Q: What does r²SCAN+rVV10 give for NiGeTe₄ (#10)?
A: The energy above hull is 88 meV/atom, the cohesive energy is 3.22 eV/atom, the states at Fermi level is 0.58 per eV per atom, the unenhanced Sommerfeld coefficient is 8.16 mJ/(mol K²), the density is 6.95 g/cm³ and the formation energy with spin-orbit coupling is -0.064 eV/atom.

Q: What does PBEsol+DMFT give for Zr₆CuSn intermetallic (#200) (uniaxial strain ε = -1% along [111])?
A: The electronic heat capacity coefficient γ is 6.224 mJ/(mol K²).

Q: What does r2SCAN give for β-CdP₂?
A: The vibrational entropy (50 K) is 11.7 J/(mol K), the vibrational entropy (100 K) is 30.9 J/(mol K), the vibrational entropy (200 K) is 63.9 J/(mol K), the vibrational entropy (298 K) is 88.5 J/(mol K), the vibrational entropy (600 K) is 137.1 J/(mol K) and the vibrational entropy (1000 K) is 174.6 J/(mol K).

Q: What does PBEsol+DMFT give for the (110) face of Ta₄NbW intermetallic (#123) (t_film = 4.6 Å)?
A: The electronic heat capacity coefficient γ is 21.978 mJ/(mol K²).

Task: estimate the r2SCAN result for MgNi6Ga5 (Cmmm).
Answer: energy above hull 26 meV/atom, cohesive energy 4.01 eV/atom, states at Fermi level 0.43 per eV per atom, unenhanced Sommerfeld coefficient 12.1 mJ/(mol K²) and density 8.26 g/cm³

Q: What does r²SCAN+rVV10 give for Ag3Hg2Cl8 (C2/m)?
A: The energy above hull is 56 meV/atom, the cohesive energy is 2.34 eV/atom, the states at Fermi level is 0.58 per eV per atom, the unenhanced Sommerfeld coefficient is 17.8 mJ/(mol K²), the density is 5.16 g/cm³ and the formation energy with spin-orbit coupling is -0.687 eV/atom.

Task: estimate the r2SCAN result for zinc beryllium sulfide (Zn₃BeS₄) (#121).
Answer: vibrational entropy (50 K) 16.8 J/(mol K), vibrational entropy (100 K) 57.6 J/(mol K), vibrational entropy (200 K) 140.0 J/(mol K), vibrational entropy (298 K) 204.0 J/(mol K), vibrational entropy (600 K) 332.0 J/(mol K) and vibrational entropy (1000 K) 432.0 J/(mol K)

Q: What does r2SCAN give for Sc3RhAl2 (P4/mmm)?
A: The energy above hull is 28 meV/atom, the cohesive energy is 4.79 eV/atom, the states at Fermi level is 0.42 per eV per atom, the unenhanced Sommerfeld coefficient is 6.00 mJ/(mol K²) and the density is 4.40 g/cm³.

Q: What does r²SCAN+U, harmonic, at constant volume give for radium strontium molybdenum oxide (Ra₂SrMoO₆) (#12) (element: Sr)?
A: The harmonic heat capacity at 298 K by r2SCAN+U is 209 J/(mol K).

Q: What does r2SCAN give for TmMnGe (Pnma)?
A: The energy above hull is 0.0 meV/atom, the states at Fermi level is 0.56 per eV per atom, the unenhanced Sommerfeld coefficient is 3.99 mJ/(mol K²), the density is 8.57 g/cm³ and the net moment without 4f moments is 0.00 μB per formula unit.

Task: estimate the PBEsol+DMFT result for CaRu₂Ga₃ intermetallic (#191).
Answer: electronic heat capacity coefficient γ 15.012 mJ/(mol K²)

Q: What does r2SCAN give for TiVMoZn intermetallic (#99)?
A: The energy above hull is 55 meV/atom, the cohesive energy is 4.26 eV/atom, the states at Fermi level is 0.80 per eV per atom, the unenhanced Sommerfeld coefficient is 7.56 mJ/(mol K²) and the density is 7.28 g/cm³.